{"formula": "In4TeSe2", "sg": "Pnnm, #58", "xc": "r²SCAN+rVV10", "volume of the unit cell (Z = 4) [Å³]": 813.1, "volume per atom [Å³]": 29.04}